Calculated properties

r²SCAN predicts that Sc3 Ta5 V16 (P4̄3m) (treated as non-magnetic) has a mass density of 8.27 g/cm^3, an energy of cohesion of 5.19 eV/atom and a density of states at the Fermi energy of 2.118 per eV per atom.
r²SCAN gives MoTeO6 (Pc) a mass density of 5.49 g/cm^3, an energy above the convex hull of competing phases of 14 meV atom⁻¹ and an energy of cohesion of 4.60 eV/atom.
GGA-PBE gives Ag1 F6 Ir1 (P4₂/mcm) a mass density of 5.67 g/cm^3, an energy above the convex hull of competing phases of -25 meV atom⁻¹, an energy of cohesion of 3.51 eV/atom and a density of states at the Fermi energy of 1.30 per eV per atom.
r²SCAN+rVV10 predicts that fluorite-type SrCl₂ has a mass density of 3.14 g/cm^3, an energy above the convex hull of competing phases of 9 meV atom⁻¹ and an energy of cohesion of 4.45 eV/atom. When SrCl2 (Fm-3m) is measured, the density is 3.052 g/cm³ (cubic, 298 K) and the cohesive energy is 295.9 kcal/mol.
r²SCAN gives Ti3RuPd4 (P4/mmm) a mass density of 9.26 g/cm^3, an energy above the convex hull of competing phases of 23 meV atom⁻¹, an energy of cohesion of 5.26 eV/atom and a density of states at the Fermi energy of 0.47 per eV per atom.
r²SCAN+rVV10 gives Li1 P1 Zn1 (P6₃mc) a mass density of 3.86 g/cm^3, an energy above the convex hull of competing phases of 37 meV atom⁻¹ and an energy of cohesion of 2.89 eV/atom.
GGA-PBE predicts that ilmenite MgTiO₃ has a mass density of 3.79 g/cm^3, an energy above the convex hull of competing phases of -9 meV atom⁻¹ and an energy of cohesion of 6.18 eV/atom. Experiment gives it a density of 3.84 g/cm³ (rhombohedral).
r²SCAN predicts that B2 O6 Tl2 Zr1 (R3̄m) has a mass density of 6.45 g/cm^3, an energy above the convex hull of competing phases of 1 meV atom⁻¹ and an energy of cohesion of 6.02 eV/atom.
r²SCAN gives Ag4 Yb3 (R3̄) a mass density of 9.67 g/cm^3, an energy above the convex hull of competing phases of 21 meV atom⁻¹, an energy of cohesion of 2.81 eV/atom and a density of states at the Fermi energy of 0.70 per eV per atom.
r²SCAN predicts that Ca1 Cu5 (P6/mmm) has a mass density of 6.72 g/cm^3, an energy of cohesion of 3.71 eV/atom and a density of states at the Fermi energy of 0.384 per eV per atom.
r²SCAN+D4 gives AuSeF7 (P1) a mass density of 4.90 g/cm^3 and an energy above the convex hull of competing phases of 50 meV atom⁻¹.
r²SCAN predicts that B12 Co1 V5 (P6/mmm) has a mass density of 5.27 g/cm^3, an energy above the convex hull of competing phases of 69 meV atom⁻¹, an energy of cohesion of 6.30 eV/atom and a density of states at the Fermi energy of 0.35 per eV per atom.
r²SCAN gives MgNb2O4 (Pm) a mass density of 5.81 g/cm^3, an energy above the convex hull of competing phases of 21 meV atom⁻¹ and an energy of cohesion of 6.44 eV/atom.
r²SCAN gives Fe1 Ge4 Mn3 U2 (C2) a mass density of 9.12 g/cm^3, an energy above the convex hull of competing phases of 10 meV atom⁻¹, an energy of cohesion of 4.44 eV/atom and a density of states at the Fermi energy of 0.53 per eV per atom.
r²SCAN gives YMg2Ga2 (P4/mmm) a mass density of 4.32 g/cm^3, an energy above the convex hull of competing phases of 46 meV atom⁻¹, an energy of cohesion of 3.06 eV/atom and a density of states at the Fermi energy of 0.39 per eV per atom.
r²SCAN+rVV10 predicts that Li1 Te2 Y1 (R3̄m) has a mass density of 5.11 g/cm^3 and an energy above the convex hull of competing phases of -38 meV atom⁻¹.
r²SCAN+U predicts that CsCoFeO4 (R3) has a mass density of 3.75 g/cm^3 and an energy above the convex hull of competing phases of 67 meV atom⁻¹.
r²SCAN gives Pa3Pt2CuP3 (P-6m2) a mass density of 12.28 g/cm^3, an energy of cohesion of 5.99 eV/atom and a density of states at the Fermi energy of 0.413 per eV per atom.
r²SCAN predicts that Cr1 O4 Ru1 (I4₁md) has a mass density of 5.98 g/cm^3, an energy of cohesion of 5.21 eV/atom and a density of states at the Fermi energy of 0.39 per eV per atom.
r²SCAN predicts that Ru1 Sn2 Zr6 (P6̄) has a mass density of 7.41 g/cm^3, an energy above the convex hull of competing phases of 101 meV atom⁻¹, an energy of cohesion of 5.65 eV/atom and a density of states at the Fermi energy of 0.65 per eV per atom.
r²SCAN+rVV10 predicts that Br6 Pb2 Pt1 (P2₁/c) has a mass density of 6.55 g/cm^3, an energy above the convex hull of competing phases of 50 meV atom⁻¹ and an energy of cohesion of 3.11 eV/atom.
GGA-PBE predicts that hR24-WB3 (R-3m) has a mass density of 10.49 g/cm^3, an energy above the convex hull of competing phases of 100 meV atom⁻¹, an energy of cohesion of 6.99 eV/atom and a density of states at the Fermi energy of 0.26 per eV per atom.
GGA-PBEsol gives CdInGaTe4 (I-4) a mass density of 5.867 g/cm^3, a mean nearest-neighbour distance of 2.688 Å, a lattice constant a of 6.124 Å, a lattice constant c of 12.18 Å, an average distance between In and its 4 nearest neighbours of 2.816 Å and an average distance between Ga and its 4 nearest neighbours of 2.636 Å.
r²SCAN gives Pb1 Th1 (P6₃/mmc) a mass density of 10.33 g/cm^3, an energy of cohesion of 4.67 eV/atom and a density of states at the Fermi energy of 0.609 per eV per atom. Measurements on Pb1 Th1 (tetragonal, related to α-ThSi2, I41/amd) find a density of 12.51 g/cm³ (X-ray density, X-ray powder diffraction).